First-principles data

Sn2Pd3Ge [R-3m] by SevenNet-0 (machine-learned potential) => conventional cell volume (hexagonal axes, Z = 3) 336.0 Å³, volume per atom 18.67 Å³
Np4As3P [Im-3m] by MACE-MPA-0 (machine-learned potential) => cell volume V 333.9 Å³, number of formula units Z 2, volume per atom 20.87 Å³
AlIn2MnSr [No. 123] by PBEsol (remark: not the ground state; doubtful) => unit-cell volume 116.4 Å³, number of atoms in the cell 5
Ge2S3Te [Pmn21] by rVV10 => unit cell volume 293.5 Å³, number of atoms in the cell 12
Cs3Pb2PaTe6 [C2/m] by r2SCAN+rVV10 => unit cell volume (Z = 2) 986.6 Å³, volume per atom 41.11 Å³
CdO2Sn [No. 99] by PBE+D3(BJ) => unit cell volume (4 atoms) 68.11 Å³
C2SeTi3 [No. 194] by r2SCAN => conventional cell volume 147.4 Å³, number of atoms in the cell 12
Fe2PdRu [No. 123] by MACE-MPA-0 (machine-learned potential) (remark: not the ground state) => cell volume V (Z = 1) 54.72 Å³
CaNiScO4 [P21/c] by r2SCAN+U => cell volume 304.9 Å³, number of atoms in the cell 28
NiSi2 [Fm-3m] by MACE-MPA-0 (machine-learned potential) => volume of the conventional unit cell 161.6 Å³, number of formula units Z 4, volume per atom 13.47 Å³
AsFeHf [No. 189] by r2SCAN (remark: not the ground state; doubtful) => cell volume 137.0 Å³, number of atoms in the cell 9, volume per atom 15.23 Å³
MgPd2Zr [No. 63] by PBEsol => unit cell volume (16 atoms) 280.3 Å³, volume per atom 17.52 Å³
Mg2Zn2SiN4 [P-1] by r2SCAN+rVV10 => cell volume (36 atoms) 399.2 Å³
GaMnY [No. 129] by PBEsol => cell volume (Z = 2) 113.5 Å³, volume per atom 18.92 Å³
Na2WO4 [Fd-3m] by r2SCAN => unit cell volume (Z = 8) 749.6 Å³, volume per atom 13.39 Å³
ScSe8Ti3 [No. 164] by r2SCAN => cell volume V 278.8 Å³, number of formula units Z 1